{"compound": "CrRh4ZnGa2", "space_group": "P4/mmm, no. 123", "method": "r2SCAN", "bulk modulus [GPa]": 208}
{"compound": "amorphous Ge44Ga20Se36", "method": "r²SCAN+rVV10", "remark": "a learned potential made the glass; its conductivities tend to be high", "Cahill-Pohl minimum thermal conductivity at 300 K [W/(m K)]": 0.49, "Cahill-Pohl minimum thermal conductivity at high temperature [W/(m K)]": 0.51, "longitudinal speed of sound [km/s]": 3.66, "transverse speed of sound [km/s]": 2.10}
{"compound": "zinc-blende SiGe", "space_group": "F-43m", "system": "Ga on Si's site next to interstitial F, an ordered alloy", "method": "HSE06", "remark": "Ga_Si–F_i(0) can rearrange into a lower defect; Ga_Si–F_i can rearrange into a lower defect; F_i(+1) can rearrange into a lower defect; F_i can rearrange into a lower defect", "binding energy (positive if they attract) (Fermi level at the valence band's top) [eV]": 0.43}
{"compound": "Ba2RuIrO6", "space_group": "R-3m, no. 166", "method": "r²SCAN with spin–orbit coupling", "orbital moments (spins along a, Ru) [μB]": -0.037}